## LaY2Ni4Al2 (space group C2/m)
r2SCAN results
superconducting pairing gap: 0.048 meV
London penetration length: 75 nm
coherence length ξ: 980 nm
electronic heat capacity coefficient renormalised by electron-phonon coupling: 21 mJ/(K² mol of formula units)
Fermi-level density of states g(EF) summed over spin: 0.70 per eV per atom
unscreened plasma energy ħω_pl: 3.1 eV